r²SCAN+U predicts that Fe11O12 (P-1, no. 2) has a vibrational entropy at 50 K of 18 J/(mol K), a vibrational entropy at 100 K of 101 J/(mol K), a vibrational entropy at 200 K of 306 J/(mol K), a vibrational entropy at 298 K of 478 J/(mol K), a vibrational entropy at 600 K of 840 J/(mol K) and a vibrational entropy at 1000 K of 1125 J/(mol K).
r2SCAN predicts that Eu2SiO3Cl2 (I4/m, no. 87) has a vibrational entropy at 50 K of 29.6 J/(mol K), a vibrational entropy at 100 K of 80.8 J/(mol K), a vibrational entropy at 200 K of 164.0 J/(mol K), a vibrational entropy at 298 K of 224.0 J/(mol K), a vibrational entropy at 600 K of 345.6 J/(mol K) and a vibrational entropy at 1000 K of 442.4 J/(mol K).